{"compound": "monoclinic ZrSe3", "space_group": "P2_1/m", "method": "r2SCAN+rVV10", "total magnetic moment [μB per formula unit]": 0.00}
{"compound": "rhombohedral CsIF6", "space_group": "R-3", "method": "vdW-DF-cx", "net magnetic moment [μB/formula unit]": 0.00}
{"compound": "Ti2TaC3", "space_group": "P-3m1", "method": "r2SCAN", "total spin moment [μB per formula unit]": 0.00}
{"compound": "ZrCrP", "space_group": "Pnma", "method": "r2SCAN", "magnetic moment [μB per formula unit]": 0.00}
{"compound": "tetragonal GaTi3N3", "space_group": "P4/nmm", "method": "r2SCAN", "total spin moment [μB per formula unit]": 0.00}
{"compound": "tetragonal Y5Ir3", "space_group": "P4/ncc", "method": "r2SCAN", "total magnetic moment [μB per formula unit]": 0.00}
{"compound": "tetragonal Ta2Zn4N", "space_group": "I4_122", "method": "r2SCAN", "net magnetic moment [μB/formula unit]": 0.00}
{"compound": "Zr2PS2", "space_group": "R-3m", "method": "r2SCAN", "magnetic moment [μB per formula unit]": 0.00}
{"compound": "orthorhombic Y2CuGaGe2", "space_group": "Pmm2", "method": "r2SCAN", "total magnetic moment [μB per formula unit]": 0.00}
{"compound": "orthorhombic Hf2Ga2Sn", "space_group": "Fdd2", "method": "r2SCAN", "magnetic moment per formula unit [μB]": 0.00}
{"compound": "monoclinic Ba2CeReO6", "space_group": "C2/m", "method": "r2SCAN+U", "magnetic moment [μB/formula unit]": 0.00}
{"compound": "tetragonal ZrVCu2Pb4", "space_group": "P4mm", "method": "BLYP", "remark": "another spin order may be lower", "net magnetic moment [μB/formula unit]": 2.84}
{"compound": "cubic K2Sn2Se3", "space_group": "I2_13", "method": "r2SCAN", "magnetic moment [μB/formula unit]": 0.00}
{"compound": "TmPtZn4", "space_group": "P63/mmc", "method": "r2SCAN", "remark": "4f moments left out", "total spin moment [μB per formula unit]": 0.00}
{"compound": "potarite (PdHg)", "space_group": "P4/mmm", "method": "LDA", "net moment [μB/formula unit]": 0.00}
{"compound": "orthorhombic RaAgAmSe3", "space_group": "Cmcm", "method": "r2SCAN+rVV10", "total magnetic moment [μB/formula unit]": 6.0}
{"compound": "L10 FeNi", "space_group": "P4/mmm", "method": "RPBE", "magnetic moment [μB per formula unit]": 3.22}
{"compound": "KAgBr3", "space_group": "R-3c", "method": "r2SCAN+rVV10", "net moment per formula unit [μB]": 0.00}
{"compound": "FeP3N6", "space_group": "Fdd2", "method": "r2SCAN+rVV10", "magnetic moment per formula unit [μB]": 0.00}
{"compound": "O3-NaCrO2", "space_group": "R-3m", "method": "LDA (VWN)", "remark": "other calculations of this phase find no net moment", "total magnetic moment per formula unit [μB]": 3.0}
{"compound": "monoclinic SrLaZnSbO6", "space_group": "P2_1", "method": "r2SCAN", "magnetic moment [μB per formula unit]": 0.00}
{"compound": "rhombohedral RbMnVO4", "space_group": "R-3", "method": "PBE+U", "total magnetic moment [μB per formula unit]": 0.00}
{"compound": "monoclinic CsPuSnCl6", "space_group": "C2", "method": "r2SCAN+rVV10", "total magnetic moment [μB per formula unit]": 5.00}
{"compound": "perovskite CdVO3", "space_group": "Pnma", "method": "r2SCAN+U", "net moment m per formula unit [μB]": 0.00}
{"compound": "cubic LaAu2Cd", "space_group": "Fm-3m", "method": "r2SCAN", "total spin moment [μB/formula unit]": 0.00}
{"compound": "Mn2Te3O8", "space_group": "C2/c", "method": "r2SCAN+U", "total spin moment per formula unit [μB]": 0.00}
{"compound": "tetragonal ZrTiNi4Si4", "space_group": "P4/mmm", "method": "r2SCAN", "total magnetic moment [μB per formula unit]": 0.00}
{"compound": "hexagonal Fe5Si3", "space_group": "P6_3/mcm", "method": "PBEsol", "remark": "other calculations of this phase find no net moment", "total magnetic moment [μB per formula unit]": 7.13}
{"compound": "tetragonal ScZnIn2", "space_group": "P4/mmm", "method": "r2SCAN+rVV10", "net magnetic moment [μB/formula unit]": 0.00}
{"compound": "ScCrAs2", "space_group": "R-3m", "method": "LDA", "magnetic moment [μB/formula unit]": 2.68}
{"compound": "orthorhombic K2MgAu2", "space_group": "Immm", "method": "r2SCAN+rVV10", "net moment [μB/formula unit]": 0.00}
{"compound": "Ca2RhAlO6", "space_group": "C2/m", "method": "vdW-DF2", "total spin moment [μB/formula unit]": 1.12}